* Ba3Ge5 in Cmcm, Ge vacancy diffusion, path: the easiest that leads in all three directions: r²SCAN on a learned potential's paths energy barrier for 3D migration 2.02 eV
* WC-type MoN in P-6m2, N migration by the vacancy mechanism, path: the easiest that leads in all three directions: r²SCAN on a learned potential's paths energy barrier for 3D migration 2.01 eV
* Ba4Nb14O23 in Cmmm, O vacancy diffusion, path: the easiest that leads in all three directions: r²SCAN on a learned potential's paths energy barrier for 3D migration 2.70 eV
* Sr2GeO4 in P21/c, Sr migration by the vacancy mechanism, charge: 2, path: the easiest that leads in all three directions: r²SCAN on a learned potential's paths energy barrier for 3D migration 1.80 eV
* La4C5 in Pbam, La vacancy diffusion, path: the easiest that leads in all three directions: r²SCAN on a learned potential's paths energy barrier for 3D migration 1.49 eV